Computed values

Task: estimate the r2SCAN meta-GGA result for SrLaPtAu [#38].
Answer: C_abs/V of a small sphere in water (400–700 nm) 19 μm²/μm³ and C_abs/V of a small sphere in water (700–1350 nm) 10 μm²/μm³

Task: estimate the r2SCAN+rVV10 result for K2LiCuCl6 [P21/c].
Answer: shortest Cu–Cl distance 2.20 Å, shortest Li–Cl distance 2.25 Å and shortest K–Cl distance 3.13 Å

Q: What does HSE06 hybrid DFT give for CrSe3 [#14]?
A: The theoretical smallest direct band-gap energy Eg,dir is 1.71 eV.

Task: estimate the PET-MAD-S 1.6 (machine-learned potential) result for Zn2Hg2SeTe3 [P3m1] (-2.4% biaxial strain in the (10-10) plane) (remark: without LO-TO splitting).
Answer: highest optical phonon frequency at Γ 198 cm⁻¹

Task: estimate the r2SCAN-L result for Ta3NbC2N2 [#25] (remark: doubtful: it includes the strain energy of another functional's geometry).
Answer: ΔHf -0.78 eV/atom

Q: What does r2SCAN+rVV10 shifted to the HSE06 gap give for NaPb2GaBr6 [#146]?
A: The n∞ is 2.12, the optical permittivity ε_opt is 4.50, the refractive index at 589 nm is 2.24, the optical anisotropy Δn in the long-wavelength limit is 0.011, the birefringence Δn at 589 nm is 0.010 and the V-number is 13.

Task: estimate the HSE06 hybrid DFT result for a H interstitial defect in alpha-Al2O3 [#167].
Answer: trap level Et − Ev (+/-) 5.49 eV and trap depth Ec − Et (+/-) 2.62 eV

Q: What does HSE06 hybrid DFT give for Y4PtS3 [#65]?
A: The theoretical band gap Eg is 0.00 eV.

Q: What does r2SCAN meta-GGA give for CaCuAlSi2 [#119]?
A: The plasma energy ħω_p is 3.61 eV, the √⟨v_F²⟩ is 6.07 ×10⁵ m/s, the resistivity–mean free path product (ρλ) is 24.9 ×10⁻¹⁶ Ω m², the lowest free-carrier plasma energy is 3.24 eV, the plasma frequency along the direction where it is highest is 3.78 eV and the figure of merit ρλ along the optimal transport axis is 24.0 ×10⁻¹⁶ Ω m².

Q: What does r2SCAN meta-GGA give for UFe2Ni [#123]?
A: The average U Bader charge is 0.77 e, the average Fe Bader charge is -0.13 e and the average Ni Bader charge is -0.52 e.

Q: What does DD-RSH-CAM give for a N vacancy in sinoite (Si2ON2) (remark: further charges may be stable)?
A: The zero-phonon transition energy for electron capture by the q = +1 defect is 4.09 eV, the relaxation energy for electron capture in charge state +1 is 1.42 eV, the mean phonon energy ħω for electron capture at q = +1 is 82 meV, the Huang–Rhys factor (lower bound) for electron capture in the +1 charge state is 17.3, the classical energy barrier to non-radiative electron capture by the defect in charge state +1 is 1.25 eV and the peak emission energy Eem for electron capture at charge +1 (if radiative) is 2.67 eV.

Q: What does r2SCAN+rVV10 give for SnGe7Se8 [#8] (remark: doubtful)?
A: The harmonic mean of the directional hole effective masses is 1.212 m_e.

Q: What does r2SCAN+rVV10 give for Cu4SnTe4 [I4/mmm]?
A: The theoretical band gap Eg is 0.00 eV.

Q: What does MS1 give for rocksalt MgS [#225]?
A: The theoretical direct band gap is 4.829 eV.

Q: What does AM05 give for TiW [Cmmm]?
A: The N(E) within ~0.2 eV of EF is 1.398 states/eV per atom and the avg. Fermi velocity vF is 4.063 10⁵ m/s.

Q: What does PET-OMat-S (machine-learned potential) give for Pb4ZnS3Se2 [#107]?
A: The ΔHf is -0.49 eV/atom.

Task: estimate the r2SCAN meta-GGA result for Na2S2O8 [#2].
Answer: effective mass of electrons at an angle of 15° to the crystallographic c axis 6.5 m_e and effective electron mass along a direction 8° from [010] 24 m_e

Task: estimate the r2SCAN + spin-orbit coupling result for MgVPt2 [#123].
Answer: orbital moment μL of V for spins parallel to the a axis 0.025 μB and m_orb(V) for M ∥ b 0.028 μB

Task: estimate the r2SCAN+rVV10 result for KNa3Zr2Se6 [#12].
Answer: electron DOS mass mde 1.8 m_e, effective density of states for electrons at T = 300 K 6.2e+19 cm⁻³, energy difference between the first and second conduction bands 0.11 eV, hole effective mass 1.0 m_e, hole DOS effective mass 1.4 m_e and effective density of states in the valence band at 300 K 4.1e+19 cm⁻³

Task: estimate the r2SCAN+U result for ZnNiGaO4 [#15] (temperature: 300 K).
Answer: median mean free path of heat-carrying phonons 160 nm, median heat-carrier speed 3.9 km s⁻¹ and thermal-conductivity-weighted median phonon lifetime 38 ps

Q: What does r2SCAN meta-GGA give for BaMo2O4(PO4)2 [#14]?
A: The electron effective mass me* at 31° from a is 3.1 m_e, the electron effective mass me* at 31° from the (001) normal is 13 m_e and the me*[010] is 28 m_e.

Task: estimate the r2SCAN+U result for LiGaV4O8 [#82].
Answer: electric field gradient Vzz at Li -0.011 ×10²¹ V/m², EFG asymmetry parameter η at the Li site 0.96, abs(CQ) for Li 0.011 MHz, highest-frequency Li NQR line 0.006 MHz, electric field gradient Vzz at Ga 0.21 ×10²¹ V/m² and EFG asymmetry parameter η at the Ga site 0.66

Task: estimate the r2SCAN+U result for ZnCo2SbO6 [P1].
Answer: separation of the two highest valence bands in the VBM spin channel 0.29 eV

Task: estimate the r2SCAN meta-GGA result for Pb2CdUO6 [#14].
Answer: maximum polar LO phonon wavenumber 645 cm⁻¹

Task: estimate the r2SCAN+rVV10 result for C9H12O5 [#2].
Answer: modulus of elasticity in shear 7.2 GPa, modulus of elasticity 18.6 GPa, ν 0.29, ρ_calc 1.58 g/cc, incompressibility K 14.2 GPa and universal anisotropic index 1.5

Q: What does r2SCAN meta-GGA give for FeNiPd [#12]?
A: The cell volume per atom is 12.6 Å³ per atom.

Q: What does r2SCAN meta-GGA give for the (10-10) surface of Mg2Rh3Te [P-3m1] (ending in MgRh over RhTe)?
A: The local magnetic moment of the topmost Rh atoms is 0.00 μB.

Q: What does r2SCAN+rVV10 with HSE06 band edges give for substitutional N on the Se site in MgHgZn2Se4 [#121] (remark: further charges may be stable)?
A: The unpaired-electron count n_unp at a net charge of 0 is 1 and the unpaired-electron count n_unp at a net charge of -1 is 0.00.

Q: What does r2SCAN+rVV10 shifted to the HSE06 gap give for C12H18Cl3NO2Si2Ti [#2]?
A: The RI at 589 nm (51° from the c axis) is 1.76, the principal refractive index at 589 nm (40° from a) is 1.80 and the index of refraction at 30° to the b-axis for a wavelength of 589 nm is 1.84.

Q: What does r2SCAN+rVV10 give for K3Sc2CrSe6 [#12]?
A: The electric field gradient Vzz at Sc is 0.55 ×10²¹ V/m², the EFG asymmetry parameter η at the Sc site is 0.06, the abs(CQ) for Sc is 2.92 MHz, the highest-frequency Sc NQR line is 0.626 MHz, the electric field gradient Vzz at Cr is -0.33 ×10²¹ V/m² and the EFG asymmetry parameter η at the Cr site is 0.37.

Task: estimate the r2SCAN with HSE06 band edges result for substitutional Li on the Mg site in chalcopyrite MgSiP2 (remark: further charges may be stable).
Answer: unpaired-electron count n_unp at a net charge of 0 1 and unpaired-electron count n_unp at a net charge of -1 0.00

Task: estimate the DD-r2SCANH with spin-orbit coupling result for Sr3Si2As4 [C2/c].
Answer: minimum direct energy gap less the fundamental gap with the dielectric-dependent hybrid DD-r²SCANH 0.00 eV